First-principles data

LiMg(NH3)2(BH4)3 (space group P63/m)
functional: DFT-r2SCAN
F_vib including zero-point energy at 50 K: 217 meV per atom
F_vib including zero-point energy at 100 K: 216 meV per atom
F_vib including zero-point energy at 200 K: 211 meV per atom
F_vib including zero-point energy at 298 K: 201 meV per atom
F_vib including zero-point energy at 600 K: 151 meV per atom
F_vib including zero-point energy at 1000 K: 49 meV per atom

AgScP2Se6 (space group P-31c)
functional: r²SCAN+rVV10
F_vib including zero-point energy at 50 K: 33 meV per atom
F_vib including zero-point energy at 100 K: 27 meV per atom
F_vib including zero-point energy at 200 K: 4 meV per atom
F_vib including zero-point energy at 298 K: -29 meV per atom
F_vib including zero-point energy at 600 K: -173 meV per atom
F_vib including zero-point energy at 1000 K: -423 meV per atom

Ca(BH4)2 (space group P42/m)
functional: DFT-r2SCAN
F_vib including zero-point energy at 50 K: 200 meV per atom
F_vib including zero-point energy at 100 K: 199 meV per atom
F_vib including zero-point energy at 200 K: 194 meV per atom
F_vib including zero-point energy at 298 K: 184 meV per atom
F_vib including zero-point energy at 600 K: 135 meV per atom
F_vib including zero-point energy at 1000 K: 33 meV per atom

Tm(SO4)(OH) (space group P2_1/c, no. 14)
functional: DFT-r2SCAN
F_vib including zero-point energy at 50 K: 117 meV per atom
F_vib including zero-point energy at 100 K: 116 meV per atom
F_vib including zero-point energy at 200 K: 108 meV per atom
F_vib including zero-point energy at 298 K: 94 meV per atom
F_vib including zero-point energy at 600 K: 23 meV per atom
F_vib including zero-point energy at 1000 K: -121 meV per atom

NiGaO3 (space group P-1)
functional: r²SCAN+U
F_vib including zero-point energy at 50 K: 73 meV per atom
F_vib including zero-point energy at 100 K: 72 meV per atom
F_vib including zero-point energy at 200 K: 66 meV per atom
F_vib including zero-point energy at 298 K: 53 meV per atom
F_vib including zero-point energy at 600 K: -21 meV per atom
F_vib including zero-point energy at 1000 K: -174 meV per atom

SrAgP (space group P6_3/mmc, no. 194)
functional: DFT-r2SCAN
F_vib including zero-point energy at 50 K: 26 meV per atom
F_vib including zero-point energy at 100 K: 21 meV per atom
F_vib including zero-point energy at 200 K: -3 meV per atom
F_vib including zero-point energy at 298 K: -37 meV per atom
F_vib including zero-point energy at 600 K: -186 meV per atom
F_vib including zero-point energy at 1000 K: -443 meV per atom

tetragonal double perovskite Sr2GaSbO6
functional: DFT-r2SCAN
F_vib including zero-point energy at 50 K: 59 meV per atom
F_vib including zero-point energy at 100 K: 58 meV per atom
F_vib including zero-point energy at 200 K: 47 meV per atom
F_vib including zero-point energy at 298 K: 28 meV per atom
F_vib including zero-point energy at 600 K: -66 meV per atom
F_vib including zero-point energy at 1000 K: -248 meV per atom

Mg4Sb2O9 (space group P-3c1, no. 165)
functional: DFT-r2SCAN
F_vib including zero-point energy at 50 K: 75 meV per atom
F_vib including zero-point energy at 100 K: 74 meV per atom
F_vib including zero-point energy at 200 K: 69 meV per atom
F_vib including zero-point energy at 298 K: 56 meV per atom
F_vib including zero-point energy at 600 K: -15 meV per atom
F_vib including zero-point energy at 1000 K: -165 meV per atom